{"compound": "CsRbSn2O3", "space_group": "R-3m", "method": "BEEF-vdW", "unit cell volume (hexagonal axes) [Å³]": 566.4, "number of formula units Z": 3}